Q: What does DFT-r2SCAN give for Mo$_{3}$Tb$_{2}$Si$_{4}$ (P2$_{1}$/c)?
A: The formation energy relative to the convex hull is 0.0 meV atom⁻¹, the DOS at the Fermi level is 0.34 per eV per atom, the unenhanced Sommerfeld coefficient γ is 7.11 mJ/(mol K²) and the density is 7.88 g/cm3.

Task: estimate the PBEsol+DMFT result for Co$_{7}$Ru (P-6m2).
Answer: Sommerfeld coefficient γ 95.44 mJ/(mol K²)

Q: What does r2SCAN+U give for VLiPO$_{4}$ (Cmcm)?
A: The constant-volume heat capacity at 50 K is 9.1 J/(mol K), the constant-volume heat capacity at 100 K is 38.5 J/(mol K), the constant-volume heat capacity at 200 K is 86.8 J/(mol K), the constant-volume heat capacity at 298 K is 115.5 J/(mol K), the constant-volume heat capacity at 600 K is 152.6 J/(mol K) and the constant-volume heat capacity at 1000 K is 165.9 J/(mol K).

Task: estimate the DFT-r2SCAN result for Cu$_{4}$La$_{3}$P$_{4}$O$_{2}$ (I4/mmm).
Answer: formation energy relative to the convex hull 0.0 meV atom⁻¹, cohesive energy per atom 5.15 eV per atom, DOS at the Fermi level 0.27 per eV per atom, unenhanced Sommerfeld coefficient γ 8.3 mJ/(mol K²) and density 6.25 g/cm3

Q: What does DFT-PBEsol give for rock-salt SnP (Fm-3m)?
A: The average linear thermal expansion coefficient at room temperature is 14.87 10⁻⁶/K, the Grüneisen γ(300 K) is 1.966, the C$_{P}$(T = 300 K) is 49.06 J/(mol K) and the entropy at 298.15 K is 70.88 J/(mol K).

Task: estimate the DFT-r2SCAN result for Ni4Rh5 (I4/mmm).
Answer: formation energy relative to the convex hull 39 meV atom⁻¹, cohesive energy per atom 5.05 eV per atom, DOS at the Fermi level 0.96 per eV per atom, unenhanced Sommerfeld coefficient γ 20.43 mJ/(mol K²) and density 10.96 g/cm3

Q: What does DFT-r2SCAN give for PtPdNa$_{4}$H$_{4}$ (P4/mmm)?
A: The formation energy relative to the convex hull is 1 meV atom⁻¹, the cohesive energy per atom is 2.69 eV per atom, the DOS at the Fermi level is 0.06 per eV per atom, the unenhanced Sommerfeld coefficient γ is 1.4 mJ/(mol K²), the density is 4.66 g/cm3 and the formation energy E$_{f}$ calculated with spin–orbit coupling (SOC) is -0.335 eV per atom.

Task: estimate the r2SCAN+rVV10 result for Ge$_{3}$F$_{8}$ (P2$_{1}$/c).
Answer: vibrational entropy at 50 K 29 J/(mol K), vibrational entropy at 100 K 86 J/(mol K), vibrational entropy at 200 K 194 J/(mol K), vibrational entropy at 298 K 279 J/(mol K), vibrational entropy at 600 K 453 J/(mol K) and vibrational entropy at 1000 K 588 J/(mol K)

Task: estimate the DFT-r2SCAN result for Ir$_{3}$Rh (Cmmm).
Answer: formation energy relative to the convex hull 5 meV atom⁻¹, cohesive energy per atom 6.72 eV per atom, DOS at the Fermi level 0.96 per eV per atom, unenhanced Sommerfeld coefficient γ 9.04 mJ/(mol K²), density 20.04 g/cm3 and formation energy E$_{f}$ calculated with spin–orbit coupling (SOC) -0.025 eV per atom

Task: estimate the DFT-r2SCAN result for Ti$_{2}$CaSrGe$_{2}$O$_{10}$ (P2$_{1}$).
Answer: constant-volume heat capacity at 50 K 40 J/(mol K), constant-volume heat capacity at 100 K 120 J/(mol K), constant-volume heat capacity at 200 K 237 J/(mol K), constant-volume heat capacity at 298 K 299 J/(mol K), constant-volume heat capacity at 600 K 366 J/(mol K) and constant-volume heat capacity at 1000 K 387 J/(mol K)

Task: estimate the DFT-r2SCAN result for Sn$_{2}$InLa$_{5}$ (I4/mcm).
Answer: formation energy relative to the convex hull 0.0 meV atom⁻¹, cohesive energy per atom 4.32 eV per atom, DOS at the Fermi level 0.64 per eV per atom, unenhanced Sommerfeld coefficient γ 12.16 mJ/(mol K²), density 6.57 g/cm3 and formation energy E$_{f}$ calculated with spin–orbit coupling (SOC) -0.747 eV per atom

Q: What does r2SCAN, harmonic, at constant volume give for K$_{2}$Sb$_{4}$O$_{11}$ (C2/m)?
A: The C$_{v}$ (r2SCAN, harmonic, T = 298 K) is 318 J/(mol K).

Task: estimate the PBEsol+DMFT result for V$_{4}$B$_{2}$SnGe (P-6m2).
Answer: Sommerfeld coefficient γ 16.792 mJ/(mol K²)

Task: estimate the r2SCAN+rVV10 result for a-Si–Al–O–N (19.8 at.% Si, 18.3 at.% Al, 52.1 at.% O and 9.9 at.% N) (remark: a learned potential made the glass).
Answer: S$_{vib}$ at room temperature 1.56 k_B per atom and ZPVE 99.6 meV atom⁻¹

Task: estimate the DFT-r2SCAN result for Fe2RuIr6 (P-1).
Answer: formation energy relative to the convex hull 74 meV atom⁻¹, cohesive energy per atom 6.52 eV per atom, DOS at the Fermi level 0.96 per eV per atom, unenhanced Sommerfeld coefficient γ 20.34 mJ/(mol K²), density 18.36 g/cm3 and formation energy E$_{f}$ calculated with spin–orbit coupling (SOC) -0.045 eV per atom

Q: What does DFT-r2SCAN give for Ag$_{2}$BaGeAs (I4mm)?
A: The formation energy relative to the convex hull is 62 meV atom⁻¹, the cohesive energy per atom is 3.41 eV per atom, the DOS at the Fermi level is 0.24 per eV per atom, the unenhanced Sommerfeld coefficient γ is 2.85 mJ/(mol K²) and the density is 7.15 g/cm3.

Q: What does DFT-r2SCAN give for GaNi$_{3}$La$_{4}$ (Pmm2)?
A: The formation energy relative to the convex hull is 34 meV atom⁻¹, the cohesive energy per atom is 4.41 eV per atom, the DOS at the Fermi level is 0.76 per eV per atom, the unenhanced Sommerfeld coefficient γ is 14.40 mJ/(mol K²) and the density is 6.87 g/cm3.

Task: estimate the r2SCAN+rVV10 result for amorphous Zn68Sn25Al7 oxide (remark: a learned potential made the glass).
Answer: S$_{vib}$ at room temperature 2.60 k_B per atom and ZPVE 63.2 meV atom⁻¹

Q: What does DFT-r2SCAN give for AgMgCa (P-62m)?
A: The formation energy relative to the convex hull is 9 meV atom⁻¹, the cohesive energy per atom is 2.48 eV per atom, the DOS at the Fermi level is 0.52 per eV per atom, the unenhanced Sommerfeld coefficient γ is 3.69 mJ/(mol K²) and the density is 3.83 g/cm3.

Q: What does DFT-r2SCAN give for Rh$_{6}$ScSrB$_{4}$ (Pmmm)?
A: The formation energy relative to the convex hull is 15 meV atom⁻¹, the cohesive energy per atom is 5.93 eV per atom, the DOS at the Fermi level is 0.28 per eV per atom, the unenhanced Sommerfeld coefficient γ is 7.9 mJ/(mol K²) and the density is 8.44 g/cm3.

Task: estimate the DFT-r2SCAN result for ScHoO$_{3}$ (Pnma).
Answer: constant-volume heat capacity at 50 K 16.0 J/(mol K), constant-volume heat capacity at 100 K 39.5 J/(mol K), constant-volume heat capacity at 200 K 78.0 J/(mol K), constant-volume heat capacity at 298 K 98.0 J/(mol K), constant-volume heat capacity at 600 K 117.0 J/(mol K) and constant-volume heat capacity at 1000 K 121.5 J/(mol K)

Q: What does r2SCAN, quasi-harmonic to first order, at constant pressure, with the electrons' part, if any give for garnet-type Fe$_{2}$Li$_{3}$Na$_{3}$F$_{12}$?
A: The constant-pressure heat capacity C$_{p}$ at room temperature computed with the r2SCAN functional is 432 J/(mol K).

Q: What does DFT-r2SCAN give for Ta$_{5}$ScC$_{4}$ (C2/m)?
A: The formation energy relative to the convex hull is 103 meV atom⁻¹, the cohesive energy per atom is 8.08 eV per atom, the DOS at the Fermi level is 0.32 per eV per atom, the unenhanced Sommerfeld coefficient γ is 7.5 mJ/(mol K²), the density is 12.66 g/cm3 and the formation energy E$_{f}$ calculated with spin–orbit coupling (SOC) is -0.658 eV per atom.

Task: estimate the DFT-r2SCAN result for Al$_{13}$La$_{4}$ (C2/m).
Answer: formation energy relative to the convex hull 90 meV atom⁻¹, cohesive energy per atom 4.04 eV per atom, DOS at the Fermi level 0.30 per eV per atom, unenhanced Sommerfeld coefficient γ 11.9 mJ/(mol K²) and density 3.98 g/cm3

Task: estimate the DFT-PBEsol result for Ag$_{2}$PbS$_{2}$ (P-3m1).
Answer: entropy at 298.15 K 228.25 J/(mol K)

Task: estimate the PBEsol+DMFT result for Nb$_{2}$W$_{2}$C$_{3}$ (C2/m) (in the Ta$_{2}$Nb$_{2}$C$_{3}$ lattice).
Answer: Sommerfeld coefficient γ 6.881 mJ/(mol K²)

Task: estimate the r2SCAN+U result for Ta$_{2}$MnCa$_{2}$O$_{8}$ (C2/c).
Answer: constant-volume heat capacity at 50 K 44 J/(mol K), constant-volume heat capacity at 100 K 110 J/(mol K), constant-volume heat capacity at 200 K 203 J/(mol K), constant-volume heat capacity at 298 K 251 J/(mol K), constant-volume heat capacity at 600 K 302 J/(mol K) and constant-volume heat capacity at 1000 K 316 J/(mol K)

Q: What does DFT-r2SCAN give for LaAu2AlGe (P4/nmm)?
A: The formation energy relative to the convex hull is 0.0 meV atom⁻¹, the cohesive energy per atom is 4.44 eV per atom, the DOS at the Fermi level is 0.34 per eV per atom, the unenhanced Sommerfeld coefficient γ is 4.00 mJ/(mol K²), the density is 10.09 g/cm3 and the formation energy E$_{f}$ calculated with spin–orbit coupling (SOC) is -0.813 eV per atom.

Task: estimate the DFT-r2SCAN result for Ag2BeGeO4 (#82).
Answer: vibrational entropy at 50 K 27.2 J/(mol K), vibrational entropy at 100 K 68.0 J/(mol K), vibrational entropy at 200 K 136.0 J/(mol K), vibrational entropy at 298 K 190.4 J/(mol K), vibrational entropy at 600 K 308.0 J/(mol K) and vibrational entropy at 1000 K 404.0 J/(mol K)

Q: What does DFT-r2SCAN give for InZnZr$_{3}$ (P2$_{1}$/m)?
A: The formation energy relative to the convex hull is 70 meV atom⁻¹, the cohesive energy per atom is 4.46 eV per atom, the DOS at the Fermi level is 0.57 per eV per atom, the unenhanced Sommerfeld coefficient γ is 6.70 mJ/(mol K²) and the density is 7.19 g/cm3.

Task: estimate the PBEsol+DMFT result for Al$_{3}$Ni (Pmmm) (biaxial ε$_{∥}$ = -2.4%, (010) plane).
Answer: Sommerfeld coefficient γ 4.060 mJ/(mol K²)

Task: estimate the PBEsol+DMFT result for Zr2CoNi (Amm2).
Answer: Sommerfeld coefficient γ 8.980 mJ/(mol K²)